DFT results

NaHf4OsBi2 in I4/mcm was studied in r²SCAN, where its net magnetization equals 0.00 μB/atom.